Calculated properties

| formula | symmetry | functional | result |
|---|---|---|---|
| CuInZrS3 | P2_1/m | r2SCAN | elastic constant C44 26.5 GPa; elastic constant C55 24.7 GPa; elastic constant C66 22.7 GPa; elastic constant C15 3.4 GPa; elastic constant C25 4.0 GPa; elastic constant C35 15.0 GPa |
| Ag2Au8Al | C2/m | r2SCAN | elastic constant C46 2.2 GPa |
| In2S3 | P21/m | r2SCAN | elastic constant C46 -6.6 GPa |
| Y6O | Pnma | r2SCAN | elastic constant C11 108 GPa; elastic constant C12 20.6 GPa; elastic constant C13 24.0 GPa; elastic constant C22 94.5 GPa; elastic constant C23 42.8 GPa; elastic constant C33 92.9 GPa |